Simulation summary

SnPtO<sub>4</sub> [P2/m] by PET-OMAD-S (machine-learned potential) -> lowest Γ-point phonon frequency excluding acoustic modes (imaginary reported as negative) 149.6 cm-1, mean linear expansion coefficient α at 300 K 5.262 10⁻⁶/K, thermodynamic Grüneisen parameter γ<sub>th</sub> at 300 K 1.192, C<sub>P</sub>(T = 300 K) 110.82 J/(mol K), third-law entropy at 298.15 K 109.86 J/(mol K)
Mg<sub>4</sub>AlSn [P4/mmm] by DFT-r2SCAN -> energy above the convex hull 89 meV atom⁻¹, crystal binding energy relative to isolated atoms 2.33 eV atom⁻¹, DOS at E<sub>F</sub> 0.33 per eV per atom, band value of the electronic specific heat coefficient 4.68 mJ/(mol K²), crystallographic density D<sub>x</sub> 2.68 g/cm3, formation energy with SOC -0.049 eV atom⁻¹
Ca<sub>4</sub>Co<sub>3</sub>Ir<sub>3</sub>Pb<sub>2</sub> [R-3m], (1,1) superlattice by PBEsol+DMFT -> γ<sub>el</sub> 87.79 mJ/(mol K²)
Co3Ni4 [I4/mmm] by PBEsol+DMFT -> γ<sub>el</sub> 136.99 mJ/(mol K²)
La3Fe3Ga [Cmcm] by DFT-r2SCAN -> energy above the convex hull 218 meV atom⁻¹, crystal binding energy relative to isolated atoms 4.09 eV atom⁻¹, DOS at E<sub>F</sub> 0.68 per eV per atom, band value of the electronic specific heat coefficient 11.27 mJ/(mol K²), crystallographic density D<sub>x</sub> 6.74 g/cm3
AuInTe<sub>2</sub> [P-4m2] by r2SCAN+rVV10 -> energy above the convex hull 46 meV atom⁻¹, crystal binding energy relative to isolated atoms 3.10 eV atom⁻¹, DOS at E<sub>F</sub> 0.008 per eV per atom, band value of the electronic specific heat coefficient 0.076 mJ/(mol K²), crystallographic density D<sub>x</sub> 7.18 g/cm3, formation energy with SOC -0.226 eV atom⁻¹
Au<sub>6</sub>InGa [P4/mmm] by DFT-r2SCAN -> energy above the convex hull 66 meV atom⁻¹, crystal binding energy relative to isolated atoms 3.29 eV atom⁻¹, DOS at E<sub>F</sub> 0.31 per eV per atom, band value of the electronic specific heat coefficient 5.92 mJ/(mol K²), crystallographic density D<sub>x</sub> 15.95 g/cm3, formation energy with SOC -0.063 eV atom⁻¹
SrZr<sub>4</sub>(AsO<sub>4</sub>)<sub>6</sub> [R-3] by DFT-r2SCAN -> vib. entropy (50 K) 74 J/(mol K), vib. entropy (100 K) 214 J/(mol K), vib. entropy (200 K) 494 J/(mol K), vib. entropy (298 K) 724 J/(mol K), vib. entropy (600 K) 1225 J/(mol K), vib. entropy (1000 K) 1645 J/(mol K)
HfAuZn<sub>11</sub> [C2/m] by DFT-r2SCAN -> energy above the convex hull 32 meV atom⁻¹, crystal binding energy relative to isolated atoms 2.13 eV atom⁻¹, DOS at E<sub>F</sub> 0.21 per eV per atom, band value of the electronic specific heat coefficient 6.5 mJ/(mol K²), crystallographic density D<sub>x</sub> 9.39 g/cm3, formation energy with SOC -0.132 eV atom⁻¹
Ba<sub>3</sub>Si<sub>6</sub>O<sub>9</sub>N<sub>4</sub> [P3] by DFT-r2SCAN -> vib. entropy (50 K) 33 J/(mol K), vib. entropy (100 K) 106 J/(mol K), vib. entropy (200 K) 251 J/(mol K), vib. entropy (298 K) 376 J/(mol K), vib. entropy (600 K) 671 J/(mol K), vib. entropy (1000 K) 926 J/(mol K)
LiYPd<sub>2</sub>P<sub>2</sub> [P-3m1] by DFT-r2SCAN -> energy above the convex hull 33 meV atom⁻¹, crystal binding energy relative to isolated atoms 4.48 eV atom⁻¹, DOS at E<sub>F</sub> 0.39 per eV per atom, band value of the electronic specific heat coefficient 5.46 mJ/(mol K²), crystallographic density D<sub>x</sub> 6.44 g/cm3
Nb<sub>2</sub>BiS<sub>6</sub> [C2/m], under biaxial strain of -1% in the (001) plane by PBEsol+DMFT -> γ<sub>el</sub> 3.276 mJ/(mol K²)